## HgIn2Se3 (C2/m)
r2SCAN+rVV10 results
energy above the convex hull: 56 meV per atom
E_coh per atom: 2.86 eV/atom
calculated density: 5.91 g/cm3
ΔHf (incl. SOC): -0.507 eV/atom

## rhombohedral CoSnO3 (cobalt tin oxide) (#148), at 300 K
r2SCAN+U results
intragranular κ_lat along the a axis (grain size 100 nm): 6.3 W m⁻¹ K⁻¹
b-axis κph within one 100 nm crystallite: 6.3 W m⁻¹ K⁻¹
single-grain lattice thermal conductivity κl (c axis, 100 nm grain): 5.2 W m⁻¹ K⁻¹

## Pnma PtSi(100) on P-3m1 Pd3P2S8(0001)
r2SCAN+rVV10 results
shortest distance across the interface: 2.12 Å
interface dipole: 0.00985 eV

## orthorhombic intermetallic Sc3MgIn (#63)
r2SCAN meta-GGA results
remark: the magnetic order is undecided
magnetic moment: 0.2 μB per atom

## triclinic Ca6Si3O11(OH)2 (#2)
r2SCAN meta-GGA results
energy above the convex hull: 0.0 meV per atom
E_coh per atom: 5.89 eV/atom
calculated density: 2.99 g/cm3
expt.: density = 2.97 g/cm³ (dellaite, calculated from X-ray cell)

## orthorhombic KTl2Sb (potassium thallium antimonide) (#63)
HSE06 hybrid DFT results
computed band gap including spin-orbit coupling: 0.00 eV

## LaCuOSe (P4/nmm)
r2SCAN meta-GGA results
relative change in cell parameter a (%) for a relative volume change of 1%: 0.23
percentage lattice strain Δc/c at 1% volume dilatation: 0.53

## cubic intermetallic MnRhIrGa (#216)
r2SCAN meta-GGA results
average Bader charge of Mn: 0.94 e
average Bader charge of Rh: -0.56 e
average Bader charge of Ir: -1.07 e
average Bader charge of Ga: 0.68 e

## Hf2TiSe3Te3 (P3m1)
r2SCAN+D3(BJ) results
average volume per atom: 27 Å³/atom

## Hg3Te2Br2 (I213), electrons
HSE06 + SOC results
Seebeck coefficient (1e+18 cm⁻³ doping, 300 K): -498 uV/K
Seebeck coefficient (1e+19 cm⁻³ doping, 300 K): -303 uV/K
Seebeck coefficient (1e+20 cm⁻³ doping, 300 K): -128 uV/K
Seebeck coefficient (1e+21 cm⁻³ doping, 300 K): -37 uV/K

## interfacial S occupying the N site in the TiN(111)/GaN(10-10) junction, 3.03×10¹⁴ per cm²
HSE06 hybrid DFT results
remark: the contact is strongly strained; the reference site may not be converged; a lone dopant may differ; an idealized interface; the same calculation in r2SCAN failed its lab check on Si and Ge
bulk-to-interface segregation energy ΔE_seg (GaN bulk reference): -2.50 eV
bulk-to-interface segregation energy ΔE_seg (TiN bulk reference): -1.75 eV
partitioning energy (bulk TiN minus bulk GaN): -0.75 eV

## K3Au3Sb2 (R-3m)
r2SCAN+rVV10 results
rms displacement of K along c at 298 K: 0.191 Å
root mean square atomic displacement (K, ⊥ c, 298 K): 0.162 Å
rms displacement of Au along c at 298 K: 0.170 Å
root mean square atomic displacement (Au, ⊥ c, 298 K): 0.158 Å
rms displacement of Sb along c at 298 K: 0.114 Å
root mean square atomic displacement (Sb, ⊥ c, 298 K): 0.136 Å

## tetragonal intermetallic CaScPd2 (#123)
r2SCAN meta-GGA results
modulus of rigidity: 31 GPa
E: 83 GPa

## tetragonal intermetallic Cu4Au3Al (#123)
r2SCAN meta-GGA results
bulk resistivity times mean free path along the axis where the product is largest: 13.6 ×10⁻¹⁶ Ω m²

## tetragonal Hg2AgAlTe4 (mercury silver aluminum telluride) (#121)
DFT (PBEsol) results
bulk modulus B: 46 GPa

## trigonal KTlCdF6 (potassium thallium cadmium fluoride) (#149)
r2SCAN meta-GGA results
effective hole mass parallel to the ab plane: 7.2 m_0

## RbTlS2 (I4/mcm)
r2SCAN+rVV10 shifted to the HSE06 gap results
static refractive index n(0): 2.38
electronic contribution to the dielectric constant: 5.66
index of refraction n for 589 nm light: 2.61
long-wavelength Δn: 0.268
birefringence Δn at 589 nm: 0.275
direct-transition absorption onset at α = 1 × 10⁴ cm⁻¹: 2.41 eV

## orthorhombic K2CdO2 (potassium cadmium oxide) (#60), interstitial O
r2SCAN with HSE06 band edges results
zero-phonon line for hole capture in charge state -1: 2.32 eV
dFC (hole capture, initial charge state -1): 2.08 eV

## orthorhombic YVO3 (yttrium vanadium oxide) (#62), bands: r2scan, kelvin: 600
r2SCAN+DMFT on the frontier bands at 600 K results
instantaneous local magnetic moment along one axis from DMFT on the frontier bands: 1.99 μB

## tetragonal ScMg2Rh5P2 (scandium magnesium rhodium phosphide) (#127)
r2SCAN meta-GGA results
width of the hyperbolic frequency range: 0.00 eV
mean imaginary part of the interband dielectric function from 800 to 2500 nm: 33

## tetragonal Y2ScRh4Ge3 (yttrium scandium rhodium germanide) (#115)
r2SCAN meta-GGA results
stiffness matrix element C11: 185 GPa
stiffness matrix element C12: 123 GPa
stiffness matrix element C13: 111 GPa
stiffness matrix element C33: 206 GPa
stiffness matrix element C44: 24.6 GPa
stiffness matrix element C66: 78.7 GPa

## monoclinic LiAlSi2O6 (#15)
BLYP results
isotropic shear modulus: 66.8 GPa
effective isotropic Young modulus Y: 169 GPa
isotropic Poisson ratio ν: 0.263
c11: 189 GPa
c12: 68.2 GPa
c13: 96.3 GPa
expt.: shear modulus = 72 GPa (spodumene, single crystal, 298 K, isotropic aggregate value), Poisson's ratio = 0.26 (spodumene, isotropic Voigt-Reuss-Hill average from single-crystal elastic constants); LiAlSi2O6 (keatite type, P41212): Young's modulus = 118 GPa (ceramic)

## triclinic C13H10N4O4 (#2)
r2SCAN+rVV10 results
CBM effective mass: 2.90 m_0

## monoclinic IrSbSe4 (#12)
r2SCAN+rVV10 results
BTE-calculated LTC along the a axis at 300 K using r2SCAN: 6.45 W m⁻¹ K⁻¹
r2SCAN lattice thermal conductivity κL in the b direction at 300 K from the phonon Boltzmann equation: 25.80 W m⁻¹ K⁻¹
c-axis lattice thermal conductivity at 300 K from the Boltzmann transport equation with r2SCAN: 23.51 W m⁻¹ K⁻¹
cutoff MFP giving half of the total lattice thermal conductivity at 300 K by the BTE with the r2SCAN meta-GGA: 68.2 nm
lattice contribution to the thermal conductivity at 300 K (directional average, single isotope per element, r2SCAN + BTE): 17.41 W m⁻¹ K⁻¹
4ph scattering rate Γ_4ph normalised by the total rate for heat-carrying modes at 300 K (BTE with r2SCAN force constants): 4.6 %

## orthorhombic Ba2ZnS3 (barium zinc sulfide) (#62), (1 0 0)-oriented surface, outermost layer Ba, subsurface S and S
r2SCAN+rVV10 results
vertical relaxation of surface barium (negative towards the centre of the slab): -0.38 Å

## Hf3SiO8 (I-42m)
r2SCAN meta-GGA results
ΔEf: -3.6 eV/atom

## CuSO4·5H2O (P-1)
r2SCAN+rVV10 results
dE_g/dP: 15.5 meV/GPa
computed volume deformation potential of the band gap aV: -0.56 eV
computed direct band gap deformation potential ∂Eg,dir/∂ln V: -0.24 eV
logarithmic volume derivative of the magnetic moment: 0.02
B: 36.1 GPa

## monolayer PbI2 on Cu(100)
r2SCAN+rVV10 with HSE06 band edges results
remark: this method failed a lab check: a barrier's change between two contacts, against spectra
Schottky barrier height for holes: 2.76 eV

## sapphire (Al2O3)
r2SCAN meta-GGA results
3p-projected electron count per Al site in the occupied bands: 0.7
VBM-referenced center of mass of the occupied Al 3p partial DOS: -3.72 eV
2p-projected electron count per O site in the occupied bands: 5.2
VBM-referenced center of mass of the occupied O 2p partial DOS: -2.50 eV

## trigonal ScIn2N3 (scandium indium nitride) (#164), -0.75% biaxial strain in the (0001) plane
PBEsol0 results
computed direct band gap: 2.891 eV

## Zn2CoCl6 (C2/c)
r2SCAN+U+rVV10 results
ΔEf: -1.2 eV/atom

## rhombohedral KTlO2 (potassium thallium oxide) (#166), Mg-for-Tl substitution, in the growth that favours it most
r2SCAN with HSE06 band edges results
remark: further charges may be stable
defect formation energy of the +1 charge state for EF at the valence band edge: 1.10 eV
defect formation energy of the 0 charge state for EF at the valence band edge: 1.60 eV
defect formation energy of the -1 charge state for EF at the valence band edge: 2.46 eV